{"formula": "NaFe₃(CO₃)₄", "sg": "R32, rhombohedral", "xc": "r2SCAN+U", "field gradient Vzz (Na) [×10²¹ V/m²]": -0.66, "field gradient's asymmetry (Na)": 0.00, "quadrupole coupling size (Na) [MHz]": 1.65, "highest NQR line (Na) [MHz]": 0.826, "field gradient Vzz (Fe) [×10²¹ V/m²]": 13.0, "field gradient's asymmetry (Fe)": 0.24}
{"formula": "Mg₂NiI₆", "sg": "P-31m, trigonal", "xc": "r2SCAN+U+rVV10", "field gradient Vzz (Mg) [×10²¹ V/m²]": 0.067, "field gradient's asymmetry (Mg)": 0.00, "quadrupole coupling size (Mg) [MHz]": 0.322, "highest NQR line (Mg) [MHz]": 0.097, "field gradient Vzz (Ni) [×10²¹ V/m²]": 0.124, "field gradient's asymmetry (Ni)": 0.00}
{"formula": "KPt₅", "sg": "P6/mmm, hexagonal", "xc": "r²SCAN", "field gradient Vzz (K) [×10²¹ V/m²]": 1.84, "field gradient's asymmetry (K)": 0.00, "quadrupole coupling size (K) [MHz]": 2.68, "highest NQR line (K) [MHz]": 1.34}
{"formula": "lithium hydrazinium tetrafluoroberyllate", "sg": "Pna2₁, orthorhombic", "xc": "r²SCAN", "field gradient Vzz (Li) [×10²¹ V/m²]": 0.079, "field gradient's asymmetry (Li)": 0.95, "quadrupole coupling size (Li) [MHz]": 0.076, "highest NQR line (Li) [MHz]": 0.043, "field gradient Vzz (Be) [×10²¹ V/m²]": -0.131, "field gradient's asymmetry (Be)": 0.90}
{"formula": "Y₅IrPd₂", "sg": "Pbam, orthorhombic", "xc": "r²SCAN", "field gradient Vzz (Pd) [×10²¹ V/m²]": -1.70, "field gradient's asymmetry (Pd)": 0.33, "quadrupole coupling size (Pd) [MHz]": 27.1, "highest NQR line (Pd) [MHz]": 7.97}
{"formula": "V₈Cr₂Mn", "sg": "C2/m, monoclinic", "xc": "r²SCAN", "field gradient Vzz (Cr) [×10²¹ V/m²]": 0.36, "field gradient's asymmetry (Cr)": 0.14, "quadrupole coupling size (Cr) [MHz]": 1.30, "highest NQR line (Cr) [MHz]": 0.652, "field gradient Vzz (Mn) [×10²¹ V/m²]": -0.51, "field gradient's asymmetry (Mn)": 0.51}
{"formula": "CaAgF₄", "sg": "I4₁/a, tetragonal", "xc": "r²SCAN", "field gradient Vzz (F) [×10²¹ V/m²]": 11.0, "field gradient's asymmetry (F)": 0.24}
{"formula": "Sr₄Ag₂Ga", "sg": "R-3m, rhombohedral", "xc": "r²SCAN", "field gradient Vzz (Ag) [×10²¹ V/m²]": 0.04, "field gradient Vzz (Ga) [×10²¹ V/m²]": 2.43, "field gradient's asymmetry (Ga)": 0.00, "quadrupole coupling size (Ga) [MHz]": 10.1, "highest NQR line (Ga) [MHz]": 5.03}
{"formula": "Rb₂TlZnCl₅", "sg": "I4/mcm, tetragonal", "xc": "r2SCAN+rVV10", "field gradient Vzz (Rb) [×10²¹ V/m²]": -4.03, "field gradient's asymmetry (Rb)": 0.02, "quadrupole coupling size (Rb) [MHz]": 13.0, "highest NQR line (Rb) [MHz]": 6.51, "field gradient Vzz (Tl) [×10²¹ V/m²]": -5.60, "field gradient's asymmetry (Tl)": 0.00}
{"formula": "BaAu₂ZnIn", "sg": "I-4m2, tetragonal", "xc": "r²SCAN", "field gradient Vzz (Ba) [×10²¹ V/m²]": 5.24, "field gradient's asymmetry (Ba)": 0.00, "quadrupole coupling size (Ba) [MHz]": 29.9, "highest NQR line (Ba) [MHz]": 15.0, "field gradient Vzz (Zn) [×10²¹ V/m²]": 1.29, "field gradient's asymmetry (Zn)": 0.00}
{"formula": "bixbyite-type diytterbium trisulfide", "xc": "r2SCAN+rVV10", "field gradient Vzz (S) [×10²¹ V/m²]": -1.49, "field gradient's asymmetry (S)": 0.32, "quadrupole coupling size (S) [MHz]": 2.50, "highest NQR line (S) [MHz]": 1.27}
{"formula": "Rb₂K₃NpS₆", "sg": "C2/m, monoclinic", "xc": "r2SCAN+rVV10", "field gradient Vzz (Rb) [×10²¹ V/m²]": 4.51, "field gradient's asymmetry (Rb)": 0.07, "quadrupole coupling size (Rb) [MHz]": 14.5, "highest NQR line (Rb) [MHz]": 7.28}